ScV5Ge5 (C2/m) was studied in r²SCAN, where its energy above the ground-state hull equals 16 meV atom⁻¹, its cohesive energy equals 4.73 eV per atom, its density of states at the Fermi level equals 0.54 per eV per atom, its band-structure Sommerfeld coefficient γ_band equals 14.0 mJ/(mol K²) and its calculated density equals 6.73 g/cm^3.
Within r²SCAN, Ba2Zn2In (#71) is found to have an energy above the ground-state hull of 42 meV atom⁻¹, a cohesive energy of 2.22 eV per atom, a density of states at the Fermi level of 0.72 per eV per atom, a band-structure Sommerfeld coefficient γ_band of 8.55 mJ/(mol K²) and a calculated density of 5.45 g/cm^3.
Within r²SCAN, RhZn13 (#12) is found to have an energy above the ground-state hull of 0.0 meV atom⁻¹, a cohesive energy of 1.90 eV per atom, a density of states at the Fermi level of 0.20 per eV per atom, a band-structure Sommerfeld coefficient γ_band of 6.6 mJ/(mol K²) and a calculated density of 7.93 g/cm^3.
LaMg2InSn (#107) was studied in r²SCAN, where its energy above the ground-state hull equals 26 meV atom⁻¹, its cohesive energy equals 3.10 eV per atom, its density of states at the Fermi level equals 0.63 per eV per atom, its band-structure Sommerfeld coefficient γ_band equals 7.40 mJ/(mol K²), its calculated density equals 5.25 g/cm^3 and its SOC-corrected formation energy equals -0.505 eV per atom.
Within r²SCAN, Co2SnP (#59) is found to have an energy above the ground-state hull of 45 meV atom⁻¹, a cohesive energy of 4.32 eV per atom, a density of states at the Fermi level of 0.42 per eV per atom, a band-structure Sommerfeld coefficient γ_band of 4.00 mJ/(mol K²), a calculated density of 8.06 g/cm^3 and a SOC-corrected formation energy of -0.296 eV per atom.
Y2PdCu3 (#25) was studied in r²SCAN, where its energy above the ground-state hull equals 47 meV atom⁻¹, its cohesive energy equals 4.41 eV per atom, its density of states at the Fermi level equals 0.59 per eV per atom, its band-structure Sommerfeld coefficient γ_band equals 8.34 mJ/(mol K²) and its calculated density equals 7.03 g/cm^3.
Within r²SCAN, Ti3Rh2Pt (#123) is found to have an energy above the ground-state hull of 35 meV atom⁻¹, a cohesive energy of 5.95 eV per atom, a density of states at the Fermi level of 0.89 per eV per atom, a band-structure Sommerfeld coefficient γ_band of 12.60 mJ/(mol K²), a calculated density of 10.04 g/cm^3 and a SOC-corrected formation energy of -0.838 eV per atom.
Within r²SCAN+rVV10, Cs3Sn2I9 (#164) is found to have an energy above the ground-state hull of 4 meV atom⁻¹, a cohesive energy of 2.67 eV per atom, a density of states at the Fermi level of 0.06 per eV per atom, a band-structure Sommerfeld coefficient γ_band of 2.0 mJ/(mol K²), a calculated density of 4.80 g/cm^3 and a SOC-corrected formation energy of -1.063 eV per atom.
Ti6In2O (#12) was studied in r²SCAN, where its energy above the ground-state hull equals 0.0 meV atom⁻¹, its cohesive energy equals 4.81 eV per atom, its density of states at the Fermi level equals 0.47 per eV per atom, its band-structure Sommerfeld coefficient γ_band equals 10.08 mJ/(mol K²) and its calculated density equals 6.03 g/cm^3.
Within r²SCAN, MgPt2Zn2 (#127) is found to have an energy above the ground-state hull of 25 meV atom⁻¹, a cohesive energy of 3.85 eV per atom, a density of states at the Fermi level of 0.22 per eV per atom, a band-structure Sommerfeld coefficient γ_band of 2.65 mJ/(mol K²), a calculated density of 11.85 g/cm^3 and a SOC-corrected formation energy of -0.618 eV per atom.
Ni14ZnAl (#38) was studied in r²SCAN, where its energy above the ground-state hull equals 54 meV atom⁻¹, its cohesive energy equals 4.47 eV per atom, its density of states at the Fermi level equals 1.01 per eV per atom, its band-structure Sommerfeld coefficient γ_band equals 38.2 mJ/(mol K²) and its calculated density equals 8.80 g/cm^3.
Zr8Ga2C3N3 (P-3m1) was studied in r²SCAN, where its energy above the ground-state hull equals 62 meV atom⁻¹, its cohesive energy equals 6.80 eV per atom, its density of states at the Fermi level equals 0.20 per eV per atom, its band-structure Sommerfeld coefficient γ_band equals 7.7 mJ/(mol K²) and its calculated density equals 6.75 g/cm^3.
Mn2RuZnN (#123) was studied in r²SCAN, where its energy above the ground-state hull equals 78 meV atom⁻¹, its cohesive energy equals 4.09 eV per atom, its density of states at the Fermi level equals 0.61 per eV per atom, its band-structure Sommerfeld coefficient γ_band equals 7.20 mJ/(mol K²) and its calculated density equals 7.87 g/cm^3.
Within r²SCAN, MgNi6In5 (#71) is found to have an energy above the ground-state hull of 70 meV atom⁻¹, a cohesive energy of 3.61 eV per atom, a density of states at the Fermi level of 0.45 per eV per atom, a band-structure Sommerfeld coefficient γ_band of 12.6 mJ/(mol K²) and a calculated density of 8.83 g/cm^3.
Within r²SCAN, Sc3AgAu2 (P4/mmm) is found to have an energy above the ground-state hull of 16 meV atom⁻¹, a cohesive energy of 4.30 eV per atom, a density of states at the Fermi level of 0.62 per eV per atom, a band-structure Sommerfeld coefficient γ_band of 8.76 mJ/(mol K²), a calculated density of 9.02 g/cm^3 and a SOC-corrected formation energy of -0.691 eV per atom.
Ni2Au8Zn (C2/m) was studied in r²SCAN, where its energy above the ground-state hull equals 64 meV atom⁻¹, its cohesive energy equals 3.46 eV per atom, its density of states at the Fermi level equals 0.45 per eV per atom, its band-structure Sommerfeld coefficient γ_band equals 11.7 mJ/(mol K²), its calculated density equals 16.64 g/cm^3 and its SOC-corrected formation energy equals -0.003 eV per atom.
Within r²SCAN, Ti5Pd5Pt2 (#12) is found to have an energy above the ground-state hull of 100 meV atom⁻¹, a cohesive energy of 5.27 eV per atom, a density of states at the Fermi level of 0.76 per eV per atom, a band-structure Sommerfeld coefficient γ_band of 21.6 mJ/(mol K²), a calculated density of 10.44 g/cm^3 and a SOC-corrected formation energy of -0.654 eV per atom.
LaMgPbH (#129) was studied in r²SCAN, where its energy above the ground-state hull equals 0.0 meV atom⁻¹, its cohesive energy equals 3.36 eV per atom, its density of states at the Fermi level equals 0.05 per eV per atom, its band-structure Sommerfeld coefficient γ_band equals 0.44 mJ/(mol K²), its calculated density equals 7.04 g/cm^3 and its SOC-corrected formation energy equals -0.677 eV per atom.
Fe2Pt8Zn (#12) was studied in r²SCAN, where its energy above the ground-state hull equals 55 meV atom⁻¹, its cohesive energy equals 5.40 eV per atom, its density of states at the Fermi level equals 0.64 per eV per atom, its band-structure Sommerfeld coefficient γ_band equals 16.6 mJ/(mol K²), its calculated density equals 17.83 g/cm^3 and its SOC-corrected formation energy equals -0.270 eV per atom.
La6MgZn (#139) was studied in r²SCAN, where its energy above the ground-state hull equals 20 meV atom⁻¹, its cohesive energy equals 3.46 eV per atom, its density of states at the Fermi level equals 0.75 per eV per atom, its band-structure Sommerfeld coefficient γ_band equals 14.08 mJ/(mol K²) and its calculated density equals 5.67 g/cm^3.
V4CoPt5 (#47) was studied in r²SCAN, where its energy above the ground-state hull equals 58 meV atom⁻¹, its cohesive energy equals 5.71 eV per atom, its density of states at the Fermi level equals 0.68 per eV per atom, its band-structure Sommerfeld coefficient γ_band equals 16.1 mJ/(mol K²), its calculated density equals 14.62 g/cm^3 and its SOC-corrected formation energy equals -0.528 eV per atom.
Within r²SCAN, Y4CuZn3 (#123) is found to have an energy above the ground-state hull of 7 meV atom⁻¹, a cohesive energy of 3.44 eV per atom, a density of states at the Fermi level of 0.81 per eV per atom, a band-structure Sommerfeld coefficient γ_band of 15.28 mJ/(mol K²) and a calculated density of 5.76 g/cm^3.
Ca2Fe12As7 (#6) was studied in r²SCAN, where its energy above the ground-state hull equals 66 meV atom⁻¹, its cohesive energy equals 4.07 eV per atom, its density of states at the Fermi level equals 0.41 per eV per atom, its band-structure Sommerfeld coefficient γ_band equals 20.2 mJ/(mol K²) and its calculated density equals 6.77 g/cm^3.
Within r²SCAN, ScCo2B4 (Immm) is found to have an energy above the ground-state hull of 108 meV atom⁻¹, a cohesive energy of 5.92 eV per atom, a density of states at the Fermi level of 0.35 per eV per atom, a band-structure Sommerfeld coefficient γ_band of 5.67 mJ/(mol K²) and a calculated density of 5.65 g/cm^3.